Computed values

Calculations on Ba2Au3Al4Ge (space group P-4m2) with r²SCAN yield a unit cell volume of 226.1 Å³ and a number of formula units Z of 1. With PBEsol, we obtain for W2Mo3 (space group C2/m) a unit cell volume (10 atoms) of 155.0 Å³. Calculations on tetragonal bismuth cobaltate with r²SCAN yield a cell volume (5 atoms) of 65.55 Å³. With r²SCAN, we obtain for V2Ta3Nb2C7 (space group R3m) a unit-cell volume (hexagonal axes) of 444.9 Å³ and a number of formula units Z of 3. With PBEsol, we obtain for Sr2EuCaMg2 (space group I4/mmm) (remark: not the ground state) a cell volume of 892.6 Å³ and a number of atoms in the cell of 24. Calculations on Hf3Co2Cu2Au (space group Ama2) with r²SCAN yield a unit cell volume (Z = 4) of 503.8 Å³. Calculations on SiGe (space group Pmma) with GFN1-xTB (tight binding) yield a volume of the unit cell (4 atoms) of 92.42 Å³. Calculations on LuIrSn (space group P-62m) with PET-OMAD-S (machine-learned potential) yield a unit cell volume of 178.0 Å³, a number of formula units Z of 3 and a volume per atom of 19.78 Å³. With r²SCAN, we obtain for AgCuBi2S2Te2 (space group C2) a cell volume V (Z = 2) of 478.4 Å³. Calculations on Au4In4TeSe7 (space group Pm) with PBEsol yield a unit cell volume of 454.6 Å³, a number of formula units Z of 1 and a volume per atom of 28.41 Å³. With HSE06, we obtain for RbCN (space group Pmmn) a unit cell volume of 161.1 Å³ and a number of atoms in the cell of 6. With PET-OMat-S (machine-learned potential), we obtain for Zr2Ti3N5 (space group Immm) a unit cell volume (20 atoms) of 213.8 Å³. With PET-MAD-S 1.6 (machine-learned potential), we obtain for Mo4InGeC2 (space group P-6m2) a volume of the conventional unit cell of 112.1 Å³ and a number of atoms in the cell of 8. With LAK, we obtain for osmium digermanide (OsGe2) (space group C2/m) a cell volume V of 193.7 Å³ and a number of formula units Z of 4. With r²SCAN, we obtain for Pt2CuAgGa4 (space group Pm) a volume of the unit cell of 128.0 Å³ and a number of atoms in the cell of 8. With PBEsol, we obtain for silver indium oxide (AgInO2) (space group P3m1) a conventional cell volume of 64.24 Å³ and a number of atoms in the cell of 4. With HSE06, we obtain for Nb2TiMo (space group C2/m) a unit cell volume of 134.5 Å³ and a number of formula units Z of 2. With r²SCAN, we obtain for Na2AgSn (space group R3m) a unit cell volume (hexagonal axes) of 300.0 Å³, a number of formula units Z of 3 and a volume per atom of 25.00 Å³. Calculations on LiAgO (space group F-43m) with MACE-MPA-0+D3(BJ) (machine-learned potential) yield a unit cell volume (12 atoms) of 155.3 Å³ and a volume per atom of 12.94 Å³. With r2SCAN+rVV10, we obtain for Ca7Cd4Sb4Te5 (space group R-3m) a volume of the conventional unit cell (hexagonal axes, Z = 3) of 1820 Å³. Calculations on scandium monoselenide (ScSe) (space group P-6m2) with r²SCAN yield a unit-cell volume of 41.46 Å³, a number of atoms in the cell of 2 and a volume per atom of 20.73 Å³. Calculations on Rb2Nb3Cl9 (space group C2/m) with r2SCAN+rVV10 yield a cell volume (56 atoms) of 1463 Å³. Calculations on α-PbO2-type germanium(IV) oxide with PBEsol yield a unit cell volume of 110.8 Å³ and a number of atoms in the cell of 12. Calculations on B-Nb2O5 (space group C2/c) with PBEsol yield a cell volume V of 336.0 Å³ and a number of formula units Z of 4.